{"formula": "cubic HfRh3B", "sg": "Pm-3m, no. 221", "case": "electron carriers", "xc": "r2SCAN + spin-orbit coupling", "remark": "The undoped crystal's own electrons and holes change the coefficient by 10 μV/K or more up to 10¹⁹ per cm³ at 300 K, up to 10²⁰ at 600 K and up to 10²⁰ at 900 K, and the second set's often at heavier doping and lower temperature too. Those values hang on the gap, and on giving electrons and holes the same relaxation time. r2SCAN usually makes a gap too narrow. HSE06 gives these bands a gap of 0.11 eV", "maximum S²σ/τ at room temperature [×10¹⁰ W/(m K² s)]": 3.5, "maximum S²σ/τ at 600 K [×10¹⁰ W/(m K² s)]": 12, "maximum S²σ/τ at 900 K [×10¹⁰ W/(m K² s)]": 22}
{"formula": "monoclinic Sb2S3", "sg": "P21/c, no. 14", "xc": "r2SCAN+rVV10", "centroid of the Sb-projected phonon DOS [cm^-1]": 115, "centroid of the S-projected phonon DOS [cm^-1]": 219}
{"formula": "orthorhombic FeCo5Pt6", "sg": "Immm, no. 71", "xc": "DFT (r2SCAN)", "unscreened plasma frequency [eV]": 6.07, "square root of the mean-square Fermi velocity [×10⁵ m/s]": 5.15, "ρλ [×10⁻¹⁶ Ω m²]": 9.68, "plasma frequency along the direction where it is lowest [eV]": 5.70, "largest intraband plasma frequency [eV]": 6.35, "resistivity scaling figure of merit ρλ for the best axis [×10⁻¹⁶ Ω m²]": 8.58}
{"formula": "CsV2WO8", "sg": "P-3m1", "xc": "r2SCAN+U", "heat of formation [eV/atom]": -2.3}